DFT results

Compound	Symmetry	Case	Method	Remark	Result	experiment
francisite-type BiCu3O2(SeO3)2I	-	-	r2SCAN+rVV10	-	ω_max 826 cm^-1; first moment of the normalized phonon density of states 314 cm^-1; Debye temperature from the mean phonon frequency 603 K; largest phonon band gap 86 cm^-1; zero-point energy (ZPE) 58.4 meV per atom; specific heat at constant volume at 298 K 0.367 J/(g K)	-
C6H4O2NI	P2_1	-	r2SCAN+rVV10	-	C–H nearest-neighbor distance 1.08 angstrom; O–N nearest-neighbor distance 1.22 angstrom; NN C–C separation 1.38 angstrom; C–I nearest-neighbor distance 2.10 angstrom	-
CaSiO3	P2_1/m	-	r2SCAN shifted to the HSE06 gap	-	energy at which direct absorption first reaches 1 per micrometre 6.86 eV; computed absorption onset relative to the band gap 0.60 eV; energy at which direct absorption first reaches 10 per micrometre 7.85 eV; α_dir(589 nm) 0.00 per μm; ideal PCE at 0.5 μm absorber thickness (direct transitions only) 0.0 %	-
Ni(001) on Y2Si2O7(110) (thortveitite structure)	-	-	r2SCAN+rVV10	this method failed a lab check: a work of adhesion's change between two substrates	interfacial cleavage energy 1.34 J/m2; work of adhesion W_ad (at most 2γ_metal) 1.34 J/m2; equilibrium contact angle 123 degrees	-
BiCuO2	C2/m	electrons	HSE06 + SOC	-	thermopower S with 1e+18 carriers/cm³ at 900 K -536 μV K⁻¹; thermopower S with 1e+19 carriers/cm³ at 900 K -339 μV K⁻¹; thermopower S with 1e+20 carriers/cm³ at 900 K -158 μV K⁻¹	-
Fr2KYF6	Fm-3m	-	r2SCAN shifted to the HSE06 gap + SOC	-	refractive index extrapolated to infinite wavelength 1.51; clamped-ion dielectric permittivity ε(∞) 2.29; refractive index at a wavelength of 589 nm 1.52; ν_d 82; energy at which direct absorption first reaches 1 per micrometre 8.27 eV; computed absorption onset relative to the band gap 0.04 eV	-
WO3	P-421m	electrons	HSE06 + SOC	-	thermopower S with 1e+18 carriers/cm³ at 900 K -628 μV K⁻¹; thermopower S with 1e+19 carriers/cm³ at 900 K -430 μV K⁻¹; thermopower S with 1e+20 carriers/cm³ at 900 K -234 μV K⁻¹; thermopower S with 1e+21 carriers/cm³ at 900 K -65 μV K⁻¹	-
β-Ga2O3	C2/m	Zn on Ga's site	PBE0	-	charge-state transition level (+1/0) referenced to the VBM 1.05 eV; charge-state transition level (0/-1) referenced to the VBM 1.36 eV	Ga2O3 (β, C2/m): defect level above the valence band = 0.79 eV (film, for Zn, deep acceptor, Zn on Ga site, Mg-Zn co-doped, optical absorption)
Ho2CoGa8	P4/mmm	-	DFT (r2SCAN)	metallic, and in good metals electrons carry most of the heat	bulk-to-shear modulus ratio 1.64; longitudinal sound velocity 4.41 km s⁻¹; speed of sound (transverse waves) 2.56 km s⁻¹; average speed of sound 2.84 km s⁻¹; T_D 326 K; lower limit of lattice thermal conductivity 0.79 W m-1 K-1	-
SrLa4Pd4	I4/m	-	DFT (r2SCAN)	-	plasma energy 2.88 eV; rms electron group velocity at E_F 3.97 ×10⁵ m/s; product of resistivity and mean free path 24.9 ×10⁻¹⁶ Ω m²; ħω_p,min 2.43 eV; maximum plasma energy ħω_p 3.61 eV; electrical resistivity times electron mean free path (ρ·λ) for transport along the best axis 15.8 ×10⁻¹⁶ Ω m²	-
BaSrWMoO8	I-4	-	DFT (PBEsol)	without LO-TO splitting	maximum zone-center phonon frequency (no LO-TO splitting) 922 cm^-1	-
interface between Pt(111) and BaO(001)	-	-	r2SCAN+rVV10 with HSE06 band edges	-	n-SBH 2.07 eV	-
In7GaAs4Sb4	Pm	-	PET-OMat-S (machine-learned potential)	-	G_VRH 21.02 GPa; VRH-averaged elastic modulus E 54.24 GPa; Poisson's ratio (Hill) 0.290; Vickers hardness H_V from an empirical formula 3.174 GPa; longitudinal sound speed in the polycrystalline material 3.649 km s⁻¹; transverse wave speed c_T in a polycrystalline solid 1.983 km s⁻¹	-
Ti3Si4C7	R3m	P = 3 GPa	hybrid DFT (HSE06)	-	computed minimum vertical band gap 1.967 eV; median of the optical transition energies 5.029 eV	-
GaAlN2	P3m1	at T = 300 K	DFT (r2SCAN)	-	upper cut-off frequency enclosing 50% of the integrated spectral thermal conductivity κ(ω) 108 cm^-1; upper cut-off frequency enclosing 90% of the integrated spectral thermal conductivity κ(ω) 285 cm^-1	-
Ba3YRhO6	R-3c	-	DFT (r2SCAN)	-	Ba-projected ⟨ω_ph⟩ 110 cm^-1; Y-projected ⟨ω_ph⟩ 206 cm^-1; Rh-projected ⟨ω_ph⟩ 234 cm^-1; O-projected ⟨ω_ph⟩ 367 cm^-1	-